Calculated properties

Calculations on Hf4NiAl (space group I422) with r2SCAN+rVV10 yield a unit cell volume of 224.3 Å³ and a number of formula units Z of 2. With DFT-HSE06, we obtain for orthorhombic TiGeSi (space group Cmmm, orthorhombic) a unit cell volume of 179.8 Å³, a number of atoms in the cell of 12 and a volume per atom of 14.98 Å³. Calculations on tetragonal Cr5Mo4Fe (space group P4/mmm, tetragonal) with SevenNet-l3i5 (machine-learned potential) yield a conventional cell volume of 131.3 Å³ and a number of atoms in the cell of 10. With DFT-r2SCAN, we obtain for hexagonal ThIn2F6 (space group P-62m, hexagonal) a conventional cell volume of 155.5 Å³ and a number of atoms in the cell of 9. With DFT (LDA), we obtain for tetragonal NbV2B3 (space group I4/mmm, tetragonal) a unit cell volume (Z = 2) of 122.9 Å³. With r2SCAN+rVV10, we obtain for hexagonal Ti4GeN3 (space group P6_3/mmc, hexagonal) a unit cell volume (Z = 2) of 176.3 Å³ and a volume per atom of 11.02 Å³. Calculations on tetragonal HoAg2Si2 (space group I4/mmm, tetragonal) with DFT-r2SCAN yield a volume of the unit cell (Z = 2) of 181.6 Å³. With DFT-r2SCAN, we obtain for trigonal RbK2GdV2O8 (space group P-3m1, trigonal) a unit cell volume of 237.0 Å³, a number of atoms in the cell of 14 and a volume per atom of 16.93 Å³. Calculations on monoclinic ZrWMo2N4 (space group P2/m, monoclinic) with DFT-r2SCAN yield a unit cell volume (8 atoms) of 84.20 Å³ and a volume per atom of 10.53 Å³. Calculations on rhombohedral GaGePo (space group R-3m, rhombohedral) with r2SCAN+rVV10 yield a volume of the conventional unit cell (hexagonal axes) of 523.8 Å³, a number of formula units Z of 6 and a volume per atom of 29.10 Å³. Calculations on WPF (space group P-6m2) with rev-vdW-DF2 yield a unit cell volume of 89.86 Å³ and a number of formula units Z of 2. With vdW-DF2, we obtain for tetragonal Ba4Ga4SnSe12 (space group P-42_1c, tetragonal) a cell volume (Z = 2) of 1360 Å³.